Simulation summary

Task: estimate the r2SCAN result for K3Na2AgF9 in C2/m.
Answer: site-resolved magnetic moment (Ag) 0.53 Bohr magnetons

Q: What does r2SCAN with HSE06 band edges give for interstitial strontium in Sr2Hf3O8 in C2/m (remark: further charges may be stable)?
A: The luminescence band width at 300 K for capture of a hole by the defect with charge +1 is 0.72 eV.

Q: What does r2SCAN give for ScHf2Rh in Immm?
A: The imaginary part of the interband dielectric function at 3 eV is 12 and the imaginary part of the interband dielectric function at 5 eV is 11.

Q: What does r2SCAN+rVV10 give for a film of cubic Al (100) on monoclinic ZrO2 (111) (remark: this method failed a lab check: work of separation)?
A: The work of separation (WoS) is 1.05 J m-2.